MgMnRhPt (F4̄3m, cubic) by r²SCAN+rVV10 -> formation energy per atom -0.65 eV/atom
Y₄Mg₃Co₂ (P2/m, monoclinic) by r2SCAN -> formation energy per atom -0.10 eV/atom
NaTcMnAs₂ (I4̄m2, tetragonal) by r2SCAN -> formation energy per atom -0.40 eV/atom
BiInSe3 (Cmc21) by r²SCAN+rVV10 -> formation energy per atom -0.53 eV/atom
TiRhCu4 (F-43m) by optB88-vdW -> formation energy per atom -0.16 eV/atom
VWO₄ (P2₁/m, monoclinic), (4,4) superlattice by HSE06 (remark: doubtful: it includes the strain energy of another functional's geometry) -> formation energy per atom -2.13 eV/atom
Li₄Co₃O₇ (P1̄, triclinic) by r²SCAN+U -> formation energy per atom -1.69 eV/atom
cotunnite-type SrH₂ (Pnma, orthorhombic) by BEEF-vdW -> formation energy per atom -0.57 eV/atom; vs measured: formation enthalpy = -43.1 kcal/mol, or -0.623 eV/atom (298.15 K)
L12-ordered Au₃Cu by r2SCAN -> formation energy per atom -0.02 eV/atom; vs measured: Au3Cu (phase not stated): formation enthalpy = -16.1 kJ/mol, or -0.0417 eV/atom (298 K)
Zn₃SnS₂Se₂ (Cmmm, orthorhombic) by r2SCAN -> formation energy per atom -0.49 eV/atom
Sr₂Ni₃ (P3̄m1, trigonal) by MS2 (remark: doubtful: it includes the strain energy of another functional's geometry) -> formation energy per atom 0.02 eV/atom
Ta₂MoFe₆ (P6₃/mmc, hexagonal) by r2SCAN -> formation energy per atom -0.03 eV/atom